Simulation summary

MgHg3Te4 (P-43m, #215) / perturbation theory (r²SCAN) / high-frequency dielectric constant ε_∞ used in the AMSET calculation: 10.7
CdBe2Se3 (Cc, #9) / perturbation theory (r²SCAN) / high-frequency dielectric constant ε_∞ used in the AMSET calculation: 6.0
Ag3TaTe4 (P-43m, #215), temperature: 900, bands: hse06, carriers: electrons, doping: 19 / perturbation theory (r²SCAN) / high-frequency dielectric constant ε_∞ used in the AMSET calculation: 6.7
Ba2Zn2Sb2O (P63/mmc, #194), temperature: 600, bands: hse06, carriers: holes, doping: 19 / perturbation theory (r²SCAN) / high-frequency dielectric constant ε_∞ used in the AMSET calculation: 10.6
alpha-dibismuth tritelluride / perturbation theory (r²SCAN) / high-frequency dielectric constant ε_∞ used in the AMSET calculation: 22.9
CdInPSe (R3m) / perturbation theory (r²SCAN) / high-frequency dielectric constant ε_∞ used in the AMSET calculation: 8.3
quaternary Heusler TiFeCoAl, temperature: 300, bands: hse06, carriers: holes, doping: 19 / perturbation theory (r²SCAN) / high-frequency dielectric constant ε_∞ used in the AMSET calculation: 35.6
Na2GaAlSn4 (P21, #4), temperature: 900, bands: hse06, carriers: electrons, doping: 19 / perturbation theory (r²SCAN) / high-frequency dielectric constant ε_∞ used in the AMSET calculation: 19.4